Q: What does r²SCAN+rVV10 give for Ba6BiSb2As (P21/c)?
A: The unit-cell volume is 921.6 Å³ and the number of formula units Z is 2.

Task: estimate the PBEsol result for Hf4TiC5 (hafnium titanium carbide) (Immm).
Answer: unit cell volume 237.6 Å³, number of atoms in the cell 20 and volume per atom 11.88 Å³

Q: What does r²SCAN+U give for CaMnFe4O8 (calcium manganese iron oxide) (R3m)?
A: The volume of the conventional unit cell (hexagonal axes) is 489.3 Å³ and the number of atoms in the cell is 42.

Q: What does r²SCAN give for SrUO4 (strontium uranium oxide) (R-3m)?
A: The unit cell volume (hexagonal axes) is 247.0 Å³, the number of atoms in the cell is 18 and the volume per atom is 13.72 Å³.

Task: estimate the r²SCAN result for intermetallic Ti3Zn (Pm-3m).
Answer: unit cell volume (Z = 1) 64.52 Å³ and volume per atom 16.13 Å³

Q: What does r²SCAN+rVV10 give for LaPdBi2 (P4/nmm)?
A: The unit cell volume is 216.6 Å³ and the number of atoms in the cell is 8.

Q: What does r²SCAN give for intermetallic CuAlSn (F-43m)?
A: The cell volume V is 222.5 Å³ and the number of atoms in the cell is 12.

Q: What does SevenNet-l3i5 (machine-learned potential) give for YLu2TaO7 (yttrium lutetium tantalum oxide) (Cmcm)?
A: The unit-cell volume is 569.4 Å³ and the number of atoms in the cell is 44.

Task: estimate the r²SCAN result for alpha-Ga4GeO8 (C2/m).
Answer: conventional cell volume (Z = 2) 283.7 Å³ and volume per atom 10.91 Å³

Task: estimate the PBEsol+D3(BJ) result for K3BrI2 (P-3m1).
Answer: conventional cell volume (6 atoms) 223.9 Å³ and volume per atom 37.32 Å³

Q: What does HSE06 give for MgCeRu2P2 (magnesium cerium ruthenium phosphide) (P-3m1)?
A: The unit-cell volume (Z = 1) is 95.46 Å³.

Q: What does r²SCAN+rVV10 give for orthorhombic SrSnO3 (Pnma)?
A: The unit cell volume (20 atoms) is 263.2 Å³.

Task: estimate the r²SCAN result for intermetallic Sc4RhAg3 (P4/mmm).
Answer: volume of the conventional unit cell 152.3 Å³ and number of formula units Z 1

Task: estimate the PBEsol result for HfTiO4 (hafnium titanium oxide) (Pmn21).
Answer: volume of the conventional unit cell 223.5 Å³ and number of atoms in the cell 12

Task: estimate the vdW-DF3-opt2 result for Al3NPAs (Imm2).
Answer: conventional cell volume 207.6 Å³ and number of atoms in the cell 12

Q: What does PET-OMAD-S (machine-learned potential) give for TaWO5 (tantalum tungsten oxide) (Amm2)?
A: The unit-cell volume (Z = 2) is 188.2 Å³ and the volume per atom is 13.45 Å³.

Task: estimate the PBEsol result for intermetallic ZrV4Mo3 (P4/mmm).
Answer: unit cell volume 117.7 Å³ and number of atoms in the cell 8

Q: What does PET-OMat-S+D3(BJ) (machine-learned potential) give for gamma-Si3N4?
A: The volume of the conventional unit cell (Z = 8) is 462.9 Å³.

Q: What does r²SCAN give for intermetallic ScRh2Sn2 (Pmmn)?
A: The unit cell volume (10 atoms) is 191.2 Å³ and the volume per atom is 19.12 Å³.

Q: What does LDA give for Sn6C5Ge (P3m1)?
A: The cell volume is 209.2 Å³, the number of atoms in the cell is 12 and the volume per atom is 17.44 Å³.

Task: estimate the r²SCAN result for NaBiRhO4 (sodium bismuth rhodium oxide) (Imma).
Answer: cell volume V (28 atoms) 398.7 Å³

Q: What does HISS give for intermetallic HfAu (P4/nmm)?
A: The conventional cell volume (Z = 2) is 77.23 Å³.

Q: What does r²SCAN give for Li2PtSn (P42/mmc)?
A: The conventional cell volume is 126.8 Å³ and the number of formula units Z is 2.

Q: What does MACE-MPA-0+D3(BJ) (machine-learned potential) give for As2OS2 (Cmc21)?
A: The cell volume V is 381.6 Å³, the number of formula units Z is 4 and the volume per atom is 19.08 Å³.

Task: estimate the TM result for intermetallic TiAg2Al (Fm-3m).
Answer: unit-cell volume 259.7 Å³, number of formula units Z 4 and volume per atom 16.23 Å³

Task: estimate the HSE06 result for delafossite AgGaO2 (R-3m).
Answer: unit cell volume (hexagonal axes) 144.4 Å³ and number of formula units Z 3

Task: estimate the r²SCAN+U result for CoTcO3 (cobalt technetium oxide) (R-3).
Answer: volume of the conventional unit cell (hexagonal axes) 323.1 Å³ and number of formula units Z 6

Task: estimate the PBE+D3 result for GeSiO4 (Cmmm).
Answer: unit-cell volume 106.2 Å³ and number of atoms in the cell 12

Q: What does BEEF-vdW give for intermetallic TaAu (P4/nmm)?
A: The conventional cell volume (4 atoms) is 72.79 Å³.

Task: estimate the PET-OMat-S (machine-learned potential) result for Mn2Hf2CSi2 (I4/mmm).
Answer: volume of the conventional unit cell (14 atoms) 191.9 Å³

Task: estimate the r²SCAN+D4 result for Bi2OS2 (P4/nmm).
Answer: unit cell volume 217.5 Å³, number of atoms in the cell 10 and volume per atom 21.75 Å³

Task: estimate the PBEsol result for Cd3ZnS3Te (Pm).
Answer: cell volume 203.1 Å³ and number of atoms in the cell 8